- tetragonal BaNiGe3 [I4mm], at the lattice parameters of BaPtGe3: PBEsol+DMFT electronic heat capacity coefficient γ 5.390 mJ/(mol K²)
- rhombohedral MnRh4Ga3 [R-3m]: DFT-r2SCAN energy above hull 0.0 meV/atom, cohesive energy 4.93 eV/atom, states at Fermi level 0.17 per eV per atom, unenhanced Sommerfeld coefficient 3.20 mJ/(mol K²), density 10.31 g/cm³
- monoclinic Ag2Be2SnS5 [Pc]: PET-MAD, harmonic, at constant volume, on a structure that the potential relaxed and DFT didn't harmonic heat capacity at 298 K by a learned potential 215 J/(mol K)
- orthorhombic SrCaMgAsSb [Cmc2_1]: DFT-PBEsol lowest optical phonon at the zone centre (negative if imaginary) 56.12 cm⁻¹, mean linear thermal expansion coefficient at 300 K 13.07 10⁻⁶/K, mean Grüneisen parameter at 300 K 1.096, heat capacity at constant pressure at 300 K 120.45 J/(mol K), entropy at 298.15 K 186.15 J/(mol K)
- orthorhombic LiEu2RhN2 [Pmmm]: DFT-r2SCAN energy above hull 0.0 meV/atom, cohesive energy 4.30 eV/atom, states at Fermi level 0.92 per eV per atom, unenhanced Sommerfeld coefficient 12.96 mJ/(mol K²), density 7.18 g/cm³
- tetragonal Hf2TiAuN [P4/mmm]: DFT-r2SCAN energy above hull 42 meV/atom, cohesive energy 6.21 eV/atom, states at Fermi level 0.40 per eV per atom, unenhanced Sommerfeld coefficient 4.75 mJ/(mol K²), density 12.83 g/cm³, formation energy with spin-orbit coupling -1.105 eV/atom
- a-Ge49Te11Se40 (at.%): r2SCAN+rVV10 (remark: a learned potential made the glass) vibrational entropy at 300 K 4.98 k_B per atom, zero-point energy 25.1 meV/atom
- niccolite (nickel monoarsenide) (NiAs): DFT-r2SCAN energy above hull 8 meV/atom, cohesive energy 4.05 eV/atom, states at Fermi level 0.46 per eV per atom, unenhanced Sommerfeld coefficient 2.18 mJ/(mol K²), density 7.87 g/cm³; vs measured: density = 7.78 g/cm³ (nickeline, specific gravity)
- hexagonal Y3Co4Al12 [P6_3/mmc]: DFT-r2SCAN energy above hull 0.0 meV/atom, cohesive energy 4.46 eV/atom, states at Fermi level 0.28 per eV per atom, unenhanced Sommerfeld coefficient 12.3 mJ/(mol K²), density 4.64 g/cm³
- tetragonal HfRuPtGa [I-4m2]: DFT-r2SCAN energy above hull 41 meV/atom, cohesive energy 6.12 eV/atom, states at Fermi level 0.22 per eV per atom, unenhanced Sommerfeld coefficient 2.12 mJ/(mol K²), density 14.42 g/cm³, formation energy with spin-orbit coupling -0.821 eV/atom
- rhombohedral VNbCN [R-3m]: PBEsol+DMFT electronic heat capacity coefficient γ 5.020 mJ/(mol K²)
- rhombohedral PtCo3Ni [R3m], +0.75% [010] uniaxial strain: PBEsol+DMFT electronic heat capacity coefficient γ 70.70 mJ/(mol K²)
- monoclinic Ca2LaIrO6 [P2_1/c]: DFT-r2SCAN energy above hull 91 meV/atom, cohesive energy 5.73 eV/atom, states at Fermi level 0.06 per eV per atom, unenhanced Sommerfeld coefficient 1.5 mJ/(mol K²), density 6.15 g/cm³, formation energy with spin-orbit coupling -2.520 eV/atom
- monoclinic Zr5W [Cm]: DFT-r2SCAN energy above hull 132 meV/atom, cohesive energy 5.97 eV/atom, states at Fermi level 1.16 per eV per atom, unenhanced Sommerfeld coefficient 16.38 mJ/(mol K²), density 8.09 g/cm³, formation energy with spin-orbit coupling 0.107 eV/atom
- tetragonal CoMn2Ni [P4/mmm]: PBEsol+DMFT (remark: not the ground state) electronic heat capacity coefficient γ 49.68 mJ/(mol K²)
- tetragonal Ag6AuGa [P4/mmm]: DFT-r2SCAN energy above hull 39 meV/atom, cohesive energy 2.95 eV/atom, states at Fermi level 0.25 per eV per atom, unenhanced Sommerfeld coefficient 4.64 mJ/(mol K²), density 11.07 g/cm³, formation energy with spin-orbit coupling -0.019 eV/atom
- trigonal Y2CuAl3 [P3m1]: DFT-r2SCAN energy above hull 56 meV/atom, cohesive energy 4.29 eV/atom, states at Fermi level 0.37 per eV per atom, unenhanced Sommerfeld coefficient 5.22 mJ/(mol K²), density 4.33 g/cm³
- cubic Ti6Al2N [Fm-3m]: PBEsol+DMFT electronic heat capacity coefficient γ 36.711 mJ/(mol K²)
- WMo3Te2Se2S4 [P3m1]: r2SCAN+rVV10 vibrational entropy (50 K) 25 J/(mol K), vibrational entropy (100 K) 90 J/(mol K), vibrational entropy (200 K) 222 J/(mol K), vibrational entropy (298 K) 323 J/(mol K), vibrational entropy (600 K) 520 J/(mol K), vibrational entropy (1000 K) 670 J/(mol K)
- BaGd2Te4 [Pnma]: r2SCAN+rVV10 vibrational entropy (50 K) 63.0 J/(mol K), vibrational entropy (100 K) 151.2 J/(mol K), vibrational entropy (200 K) 262.5 J/(mol K), vibrational entropy (298 K) 329.7 J/(mol K), vibrational entropy (600 K) 450.8 J/(mol K), vibrational entropy (1000 K) 539.7 J/(mol K)
- hexagonal LaCo6Sn4 [P-6m2]: DFT-r2SCAN energy above hull 227 meV/atom, cohesive energy 4.10 eV/atom, states at Fermi level 0.35 per eV per atom, unenhanced Sommerfeld coefficient 9.1 mJ/(mol K²), density 8.28 g/cm³, formation energy with spin-orbit coupling 0.023 eV/atom
- orthorhombic BaLa2TiO5 [Immm]: r2SCAN+U energy above hull 42 meV/atom, states at Fermi level 0.03 per eV per atom, unenhanced Sommerfeld coefficient 0.63 mJ/(mol K²), density 6.40 g/cm³
- tetragonal RbK2Cu2Cl7 [I4/mmm]: r2SCAN+rVV10 energy above hull 14 meV/atom, cohesive energy 3.24 eV/atom, states at Fermi level 0.20 per eV per atom, unenhanced Sommerfeld coefficient 5.6 mJ/(mol K²), density 3.12 g/cm³
- NiPd3Cu4 [Immm]: DFT-r2SCAN energy above hull 92 meV/atom, cohesive energy 4.08 eV/atom, states at Fermi level 0.63 per eV per atom, unenhanced Sommerfeld coefficient 11.92 mJ/(mol K²), density 10.28 g/cm³
- SrCu6Sn6 [Immm]: DFT-r2SCAN energy above hull 137 meV/atom, cohesive energy 3.46 eV/atom, states at Fermi level 0.31 per eV per atom, unenhanced Sommerfeld coefficient 9.4 mJ/(mol K²), density 7.99 g/cm³, formation energy with spin-orbit coupling -0.013 eV/atom
- hexagonal Sr2Ca3Si7 [P-62m]: DFT-r2SCAN energy above hull 0.0 meV/atom, cohesive energy 4.07 eV/atom, states at Fermi level 0.24 per eV per atom, unenhanced Sommerfeld coefficient 6.7 mJ/(mol K²), density 2.91 g/cm³
- Fe3Al [P4/mmm]: DFT-r2SCAN energy above hull 49 meV/atom, cohesive energy 4.54 eV/atom, states at Fermi level 0.46 per eV per atom, unenhanced Sommerfeld coefficient 4.32 mJ/(mol K²), density 6.61 g/cm³; vs measured: Fe3Al (DO3, Fm-3m): density = 6.72 g/cm³ (listed for Cr-containing Fe3Al (about 5% Cr, minor Mo, Nb, Zr, B))
- rhombohedral Ni2Te3 [R-3c]: DFT-r2SCAN energy above hull 56 meV/atom, cohesive energy 3.39 eV/atom, states at Fermi level 0.56 per eV per atom, unenhanced Sommerfeld coefficient 6.60 mJ/(mol K²), density 7.70 g/cm³, formation energy with spin-orbit coupling -0.161 eV/atom; vs measured: NiTe1.5 (alloy): density = 7.87 g/cm³ (powder, X-ray density)
- monoclinic Mg3In4Sn2 [C2/c]: DFT-r2SCAN energy above hull 88 meV/atom, cohesive energy 2.40 eV/atom, states at Fermi level 0.38 per eV per atom, unenhanced Sommerfeld coefficient 8.01 mJ/(mol K²), density 5.82 g/cm³, formation energy with spin-orbit coupling -0.043 eV/atom
- hexagonal SrIr6B4 [P6/mmm]: r2SCAN, quasi-harmonic to first order, at constant pressure, with the electrons' part, if any heat capacity at constant pressure at 300 K by r2SCAN 233 J/(mol K)
- orthorhombic Al2CoRh3Ni2 [Fmmm]: PBEsol+DMFT electronic heat capacity coefficient γ 47.472 mJ/(mol K²)
- a-(In2O3)0.587(HfO2)0.413: r2SCAN+rVV10 (remark: a learned potential made the glass) vibrational entropy at 300 K 2.67 k_B per atom, zero-point energy 61.5 meV/atom